Simulation summary

crystal  space group  system  method  remark  result
LaZnGa6  P4/mmm  -  r2SCAN meta-GGA  -  temperature coefficient of resistivity at 300 K 0.35 % per K; specific electrical resistance at 77 K 3.4 μΩ·cm; 8 nm wire resistivity at 300 K along the best of three axes 24 μΩ·cm; current-weighted carrier mean free path ℓ (300 K) 8.6 nm; τ_Drude (300 K) 7.9 fs; electronic thermal conductivity κe at 300 K estimated using the Wiedemann-Franz law 44 W/m·K
Ge0.896Sn0.104Se  Pnma  random alloy  HSE06 hybrid DFT  -  calculated Eg (with SOC) 1.37 eV; calculated band-gap bowing 0.01 eV
TbNi2B2C  I4/mmm  (100)-oriented surface, 7.0 Å film  HSE12  -  calculated Eg 0.00 eV
trigonal GeO2(10-10) on ZrCl2(0001)  -  -  r2SCAN+rVV10  -  minimum interfacial distance 2.81 Å
Pb2HfNbO6  I4mm  -  r2SCAN meta-GGA  -  mean atomic volume 13.9 Å3/atom
Ca2VO4Cl  Pbcm  Va(Ca) center, site 4d at 0.36 0.53 0.25  r2SCAN with HSE06 band edges  -  E(−/2−) - E_VBM 1.96 eV; E_CBM - E(−/2−) 2.97 eV
VO3  C2/m  -  HSE06 hybrid DFT  -  ε_inf 3.69; index of refraction (n) 1.92; birefringence magnitude 0.462; sub-gap reflectivity R 0.099; optical polarizability 6.14 Å³ per formula unit
Ru3CoNi2  Cm  (010)-oriented surface, 6.5 Å film  DFT (PBEsol)  -  WF 4.71 eV
Ti4N5  I4/m  (101)-oriented surface, N-terminated, with Ti, N and Ti beneath  r2SCAN meta-GGA  -  Δz of surface N (positive away from the slab center) -0.10 Å
As2Se3  C2/m  C(As) center (3-fold site), 1 in 12  r2SCAN+rVV10  doubtful  ΔE_sub 3.28 eV
Ni3Pd3Sn2  Pmmm  -  r2SCAN meta-GGA  -  optical absorption per unit volume of a small spherical particle in water between 400 and 700 nm 16 μm²/μm³; optical absorption per unit volume of a small spherical particle in water between 700 and 1350 nm 2.8 μm²/μm³
Ti4NbMo3C4  R3m  -  r2SCAN+D3(BJ)-ATM  -  electronic DOS in a window of about ±0.4 eV centered on the Fermi energy 0.750 states/eV per atom